PBEsol gives HgMg3S2Se2 in Pmm2 an electron effective mass of 0.18 m_0.
PBE gives ZnTmCsTe3 in Cmcm a formation energy of -1.09 eV per atom.